Task: estimate the r2SCAN result for the calcium lanthanum gallium oxide CaLaGaO4 in Pnma.
Answer: unit cell volume 432.9 Å³ and number of formula units Z 4

Task: estimate the r2SCAN result for the zirconium copper germanide ZrCuGe in I4/mmm.
Answer: unit cell volume 196.1 Å³, number of atoms in the cell 12 and volume per atom 16.34 Å³

Task: estimate the PBEsol result for Rb2TiBrCl5 in I4mm.
Answer: unit cell volume (Z = 2) 496.4 Å³

Q: What does PBEsol give for simple cubic Ge in Pm-3m?
A: The unit cell volume (1 atom) is 19.01 Å³.